Formula & Symmetry & Theory & Remark & Result \\
\hline
Zr6PtBi2 & P-62m & DFT (PBEsol) & - & unit cell volume (9 atoms) 199.0 Å³ \\
ReW$_3$S$_8$ & Pmm2 & r2SCAN+D3(BJ)-ATM & - & unit cell volume (Z = 1) 217.7 Å³ \\
YHf2B6 & P6/mmm & PET-OMat-S (machine-learned potential) & - & unit cell volume 95.31 Å³; number of formula units Z 1; volume per atom 10.59 Å³ \\
LaTaON2 & Ima2 & HSE06 hybrid DFT & - & unit cell volume 264.8 Å³; number of formula units Z 4 \\
trigonal magnesium rhodium fluoride MgRhF$_{6}$ & P$\bar{3}$, #147 & DFT (PBEsol) & doubtful & unit cell volume 298.0 Å³; number of atoms in the cell 24; volume per atom 12.42 Å³ \\
orthorhombic ruthenium aluminum phosphide Ru$_{2}$AlP & Cmcm, #63 & PET-MAD-S 1.6 (machine-learned potential) & - & unit cell volume 215.0 Å³; number of atoms in the cell 16 \\
CdHgZn2Te4 & I-4 & DFT-LDA & - & unit cell volume 473.1 Å³; number of atoms in the cell 16 \\
orthorhombic gallium aluminum arsenide Ga$_{5}$Al$_{3}$As$_{8}$ & Amm2, #38 & HSE06 hybrid DFT & - & unit cell volume 734.3 Å³; number of formula units Z 2 \\
LaBiO4 & Cmc21 & r2SCAN meta-GGA & - & unit cell volume (24 atoms) 360.5 Å³ \\
tetragonal lead mercury selenide PbHgSe$_{2}$ & I$\bar{4}$2d, #122 & r2SCAN meta-GGA & - & unit cell volume (16 atoms) 552.5 Å³ \\
monoclinic indium gallium aluminum phosphide InGa$_{2}$Al$_{3}$P$_{6}$ & Cm, #8 & PET-MAD-S 1.6 (machine-learned potential) & - & unit cell volume 509.2 Å³; number of atoms in the cell 24 \\
cinnabar (HgS) & P3221 & r2SCAN+D3(BJ) & - & unit cell volume 144.9 Å³; number of formula units Z 3; volume per atom 24.15 Å³ \\
thortveitite-type In2Ge2O7 & C2/m & r2SCAN meta-GGA & - & unit cell volume 285.3 Å³; number of atoms in the cell 22 \\
YAl4BN6 & P3m1 & PET-OMat-S (machine-learned potential) & - & unit cell volume 132.0 Å³; number of formula units Z 1 \\
HfFe2 & Fd-3m & DFT (PBEsol) & - & unit cell volume (24 atoms) 329.4 Å³; volume per atom 13.73 Å³ \\
HfSi2O6 & C222 & PET-OMAD-S (machine-learned potential) & - & unit cell volume 304.7 Å³; number of atoms in the cell 18 \\
monoclinic intermetallic Cu$_{3}$Al$_{5}$ & P2/m, #10 & EAM (force field) & doubtful: it relaxed to a cell whose proportions differ from the given one's by over 8% & unit cell volume (Z = 1) 120.1 Å³; volume per atom 15.01 Å³ \\
kesterite copper zinc germanium sulfide & I$\bar{4}$ & r2SCAN+rVV10 & - & unit cell volume (Z = 2) 293.0 Å³ \\
SnHgS2 & R3m & DFT (PBEsol) & - & unit cell volume (hexagonal axes) 305.4 Å³; number of formula units Z 3 \\
monoclinic zinc gallium hafnium nitride ZnGa$_{5}$HfN$_{7}$ & Cm, #8 & r2SCAN meta-GGA & - & unit cell volume (28 atoms) 335.2 Å³ \\
tetragonal vanadium molybdenum boride VMo$_{2}$B$_{2}$ & P4/mbm, #127 & r2SCAN meta-GGA & - & unit cell volume 107.9 Å³; number of formula units Z 2; volume per atom 10.79 Å³ \\
orthorhombic intermetallic SrPt & Pnma, #62 & r2SCAN meta-GGA & - & unit cell volume 211.4 Å³; number of formula units Z 4; volume per atom 26.42 Å³ \\
monoclinic copper iron oxide CuFe$_{3}$O$_{5}$ & C2/m, #12 & r2SCAN+rVV10 & - & unit cell volume 398.2 Å³; number of formula units Z 4; volume per atom 11.06 Å³ \\
orthorhombic intermetallic KLi$_{2}$Bi & Pmmn, #59 & rVV10 & - & unit cell volume 233.1 Å³; number of formula units Z 2 \\